First-principles data

At the r2SCAN+rVV10 level, Sc2CBr2 in R-3m shows an ε_s of 21.1.